| formula | symmetry | theory | result |
|---|---|---|---|
| La2RhAu | R3m, rhombohedral | GGA-PBEsol | unit cell volume (hexagonal axes) 320.4 Å³; number of formula units Z 3 |
| BaPb3Se3S | I4/mmm, tetragonal | GGA-PBEsol | unit cell volume (Z = 4) 943.7 Å³ |